Ti3SiN (Cmcm), dilute Sn solute; r²SCAN (remark: it replaces Si; with a chemical potential of -2.0 eV for the replaced atom); heat of solution from its element: -0.39 eV
YCu2 (Imma, no. 74), dilute Al impurity; r²SCAN (remark: it replaces Cu; with a chemical potential of -0.25 eV for the replaced atom); heat of solution from its element: -0.67 eV
dizirconium silicide (Zr2Si) (I4/mcm, no. 140), dilute Sb impurity; r²SCAN (remark: it replaces Si; with a chemical potential of -2.48 eV for the replaced atom); heat of solution from its element: -1.96 eV
Mn5Si3-type pentaniobium trisilicide, dilute Pd impurity; r²SCAN (remark: it replaces Nb; with a chemical potential of -0.26 eV for the replaced atom); heat of solution from its element: 0.22 eV
CaLaCo4B4 (P4/mmm, no. 123), dilute C on the B site; r²SCAN (remark: with a chemical potential of -0.79 eV for the replaced atom); heat of solution from its element: -0.16 eV
In4As3Se (I-42m, no. 121), dilute Mg impurity; r2SCAN+rVV10 (remark: it replaces In; with a chemical potential of -0.58 eV for the replaced atom); heat of solution from its element: -2.23 eV
TiCuGe (Pnma, no. 62), dilute Nb impurity; r²SCAN (remark: it replaces Ti; with a chemical potential of -1.38 eV for the replaced atom); heat of solution from its element: -0.93 eV
Ca5Ir3O12 (P-62m), dilute Y solute; r²SCAN (remark: it replaces Ca; with a chemical potential of -5.61 eV for the replaced atom); heat of solution from its element: -7.91 eV
Cu3Ag (P4/mmm, no. 123), dilute Al impurity; r²SCAN (remark: it replaces Ag; with a chemical potential of 0.0 eV for the replaced atom); heat of solution from its element: -0.81 eV
HfTi7N8 (Fm-3m), dilute V solute; r²SCAN (remark: it replaces Hf; with a chemical potential of -2.08 eV for the replaced atom); heat of solution from its element: -1.12 eV
BaAs3 (C2/m, no. 12), dilute Hf impurity; r2SCAN+rVV10 (remark: it replaces Ba; with a chemical potential of -3.07 eV for the replaced atom); heat of solution from its element: 0.49 eV
chromium tetraboride (CrB4) (Pnnm, no. 58), dilute Te impurity; r²SCAN (remark: it replaces B; with a chemical potential of -0.15 eV for the replaced atom); heat of solution from its element: 7.51 eV
rock-salt zirconium nitride, dilute Si impurity; r²SCAN (remark: it replaces Zr; with a chemical potential of -2.72 eV for the replaced atom); heat of solution from its element: 2.23 eV
tetragonal SRO (I4/mcm, no. 140), dilute Al impurity; r²SCAN (remark: it replaces Ru; with a chemical potential of -1.12 eV for the replaced atom); heat of solution from its element: -6.70 eV
Ti3ZnN (Pm-3m), dilute Ga solute; r²SCAN (remark: it replaces Zn; with a chemical potential of -0.54 eV for the replaced atom); heat of solution from its element: -1.10 eV
dicalcium ruthenate (Ca2RuO4) (P21/c, no. 14), dilute Bi impurity; r²SCAN (remark: it replaces Ca; with a chemical potential of -4.67 eV for the replaced atom); heat of solution from its element: -0.07 eV